Formula, Symmetry, Case, Functional, Remark, Result
SnCdSe2, #186, -, HSE06 hybrid DFT, doubtful: it includes the strain energy of another functional's geometry, E_f -0.39 eV per atom
MgH4O2I2, #12, "Se incorporated on the I sublattice (Se_I), 1-in-6 replacement", r2SCAN meta-GGA, -, total magnetic moment per cell 1 μB; largest local spin magnetic moment μ_spin 0.638 μB
Cs2Mn3S4, #72, -, r²SCAN+rVV10, -, root mean square displacement (RMSD) of S along the crystallographic a axis at 298 K 0.110 Å; rms displacement u_rms of S along [010] at T = 298 K 0.111 Å; rms displacement of S along c at 298 K 0.113 Å
YNiSb(110)/cubic CdSe(110) heterojunction, -, -, r²SCAN+rVV10 with HSE06 band edges, -, barrier height for holes going from YNiSb to CdSe 1.54 eV; barrier height for electrons going from CdSe to YNiSb 0.55 eV
Cs3Ag2CuF9, C2/m, -, r²SCAN+U, -, max. atomic-sphere spin moment ms 0.80 μB
Sr2SeO5, I4mm, -, r2SCAN meta-GGA, -, mass density 4.67 g/cm3
Ga2Te2S, #44, -, r²SCAN and r²SCAN+rVV10, signs depend on the cell's orientation, r51 (electronic contribution) 4.01 pm/V; r13 (electronic contribution) 3.48 pm/V; r23 (electronic contribution) -3.37 pm/V; r42 (electronic contribution) -3.85 pm/V; r33 (electronic contribution) 1.68 pm/V
Sc4Pt2Cu3, P-3m1, -, r2SCAN meta-GGA, -, perceptual lightness L* 78; a* (CIELAB colour) 3; b* value 16; chroma (C*ab) 16
CePdPb, #189, -, r2SCAN meta-GGA, -, Ce 5d PDOS at EF (states/eV/Ce atom) 0.39; Ce 4f PDOS at EF (states/eV/Ce atom) 0.21; Pd 4d PDOS at EF (states/eV/Pd atom) 0.11; Pb 6s PDOS at EF (states/eV/Pb atom) 0.036; Pb 6p PDOS at EF (states/eV/Pb atom) 0.23
4H-SiC(0001) with a MgIn overlayer, -, -, r²SCAN with HSE06 band edges, this method failed its lab check, Schottky barrier height for electrons 1.60 eV; Schottky barrier height for holes 1.54 eV
chalcopyrite cadmium silicon diarsenide, #122, antisite Cd on the As sublattice (Cd_As), r²SCAN with HSE06 band edges, -, no. of unpaired e⁻ (charge +1) 0.00; no. of unpaired e⁻ (charge 0) 1; no. of unpaired e⁻ (charge -1) 0.00
antifluorite dipotassium telluride, -, "Sr incorporated on the K sublattice (Sr_K), in the growth regime where the defect forms most readily", r²SCAN+rVV10 with HSE06 band edges, -, formation energy at the VBM for charge state +1 -2.11 eV; formation energy at the VBM for charge state 0 0.75 eV
MnNi9Ga2, #123, -, r2SCAN meta-GGA, -, largest local moment 3.52 μB; spontaneous magnetization 0.64 T; magnitude of the spin polarization at the Fermi level 29 %; magnetic energy difference ΔE = E_other − EFM (lowest-energy other order) 11.2 meV per magnetic atom
AgRh4Ti5, P4/mmm, -, DFT-LDA, -, volume per atom 14.6 Å³ per atom
AgCo(SO4)2, #12, -, HSE06 hybrid DFT, -, largest unsigned sphere-projected magnetic moment among cobalt sites 2.66 μB; largest unsigned sphere-projected magnetic moment among silver sites 0.52 μB
PbHgSeTe, P-6m2, -, HSE06 hybrid DFT, -, computed band gap Eg 0.00 eV
CsNb2W6O24(NO2), #146, -, r²SCAN+U, -, mass density 5.53 g/cm3; energy relative to competing phases 47 meV atom⁻¹
CuAuZnAl, #216, -, r2SCAN meta-GGA, -, real relative permittivity (n² − k²) at 633 nm -7.1; imaginary part of the dielectric function at 633 nm 27
Pt2CuAu, C2/m, -, r2SCAN meta-GGA, -, Drude plasma frequency 6.57 eV; RMS Fermi velocity 7.59 ×10⁵ m/s; figure of merit ρ0λ 8.90 ×10⁻¹⁶ Ω m²; lowest Drude plasma frequency 5.43 eV; maximum plasma energy ħω_p 7.47 eV; resistivity × MFP along the best axis 6.94 ×10⁻¹⁶ Ω m²
MnIrCoGe, F-43m, at 3 GPa, GGA-PBEsol, -, density of states N(E) averaged over approximately EF ± 0.2 eV 0.267 states/eV per atom; mean Fermi speed 5.690 10⁵ m/s; spin polarization near EF 96.57 %; largest local spin magnetic moment μ_spin 3.278 μB
Hf5MoSi4, #83, -, r2SCAN meta-GGA, -, stiffness coefficient c16 -3.0 GPa
Yb4Mg4Fe3H22, #215, negative charge carriers (e⁻), HSE06 with spin–orbit coupling, -, maximum PF/τ at 300 K 13 ×10¹⁰ W/(m K² s); maximum PF/τ at 600 K 39 ×10¹⁰ W/(m K² s); maximum PF/τ at 900 K 64 ×10¹⁰ W/(m K² s)
YPt2Si2, #129, -, r2SCAN meta-GGA, -, one-dimensional r.m.s. amplitude of vibration of yttrium atoms at 298 K 0.078 Å; one-dimensional r.m.s. amplitude of vibration of platinum atoms at 298 K 0.078 Å; one-dimensional r.m.s. amplitude of vibration of silicon atoms at 298 K 0.078 Å
TiAu2Ga, P63/mmc, -, GGA-PBEsol, without LO-TO splitting, maximum zone-center phonon frequency (no LO-TO splitting) 226 cm⁻¹